Simulation summary

Ba$_6$PtO$_5$ in C2/m; r2SCAN shifted to the HSE06 gap; refractive index extrapolated to infinite wavelength: 2.25; electronic contribution to the dielectric constant: 5.06; index of refraction n for 589 nm light: 2.41; optical birefringence (λ → ∞): 0.010; birefringence at a wavelength of 589 nm: 0.026; Abbe number (ν$_d$): 9.1
C$_{18}$H$_{10}$N$_2$SSe in Pmn2$_1$; r2SCAN+rVV10 shifted to the HSE06 gap; refractive index extrapolated to infinite wavelength: 2.05; electronic contribution to the dielectric constant: 4.20; index of refraction n for 589 nm light: 2.17; optical birefringence (λ → ∞): 0.426; birefringence at a wavelength of 589 nm: 0.518; Abbe number (ν$_d$): 9.4
cubic perovskite BaNpO$_3$; r2SCAN shifted to the HSE06 gap; refractive index extrapolated to infinite wavelength: 2.03; electronic contribution to the dielectric constant: 4.12; index of refraction n for 589 nm light: 2.08; Abbe number (ν$_d$): 25; absorption threshold for vertical transitions at α = 1 μm⁻¹: 3.64 eV; theoretical optical absorption onset relative to E$_g$: 0.70 eV
LiCuP$_2$O$_6$ in C2/c; r2SCAN shifted to the HSE06 gap; refractive index extrapolated to infinite wavelength: 1.63; electronic contribution to the dielectric constant: 2.66; index of refraction n for 589 nm light: 1.65; optical birefringence (λ → ∞): 0.026; birefringence at a wavelength of 589 nm: 0.028; Abbe number (ν$_d$): 57